When a sheet of NbW3S4Se4 in Cm (1 layer) is calculated with r²SCAN+D3(BJ), the energy of cleavage is 0.48 J/m².
We ran PBE+D3(BJ) on a sheet of MoSeS in C2/m (2 layers) and found that its energy of cleavage is 0.55 J/m².
When a sheet of BiSbSeTe2 in R3m (1 layer) is calculated with PET-OMat-S+D3(BJ) (machine-learned potential), the energy of cleavage is 0.39 J/m².
We ran PET-OMAD-S+D3(BJ) (machine-learned potential) on a sheet of GeS2 in P42/nmc (4 layers) and found that its energy of cleavage is 0.49 J/m².
We ran PBE+D3(BJ) on a sheet of MoReS4 in Cm (2 layers) and found that its energy of cleavage is 0.59 J/m².
When a sheet of Bi3SbSeTe5 in Cm (1 layer) is calculated with PBE+D3(BJ), the energy of cleavage is 0.42 J/m².
We ran PET-OMat-S+D3(BJ) (machine-learned potential) on a sheet of Sb2SeTe2 in R3m (1 layer) and found that its energy of cleavage is 0.40 J/m².
When a sheet of WSSe in R3m (3 layers) is calculated with PET-OMat-S+D3(BJ) (machine-learned potential), the energy of cleavage is 0.54 J/m².
We ran PBE+D3(BJ) on a sheet of HfZrS2Se2 in Cm (2 layers) and found that its energy of cleavage is 0.43 J/m².
We ran PET-OMAD-S+D3(BJ) (machine-learned potential) on a sheet of SrBi2O4 in C2/m (2 layers) and found that its energy of cleavage is 0.70 J/m².
We ran PBE+D3(BJ) on a sheet of PbSiAs2 in R3m (1 layer) and found that its energy of cleavage is 0.26 J/m².
When a sheet of BiSbTe3 in R3m (2 layers) is calculated with PBE+D3(BJ), the energy of cleavage is 0.47 J/m².
We ran DFT-LDA on a sheet of HfPtSe2Te2 in Pm (1 layer) and found that its energy of cleavage is 0.38 J/m².
We ran r²SCAN+D3(BJ) on a sheet of SiH in P-3m1 (2 layers) and found that its energy of cleavage is 0.18 J/m².
When a sheet of Hf2P3I3 in Pm (2 layers) is calculated with PBE+D3(BJ) (remark: doubtful: differences from other cells or methods may come from unequal k-meshes, smearings or other settings), the energy of cleavage is 0.50 J/m².
When a sheet of MnBi2Te4 in R-3m (1 layer) is calculated with MACE-MPA-0+D3(BJ) (machine-learned potential), the energy of cleavage is 0.54 J/m².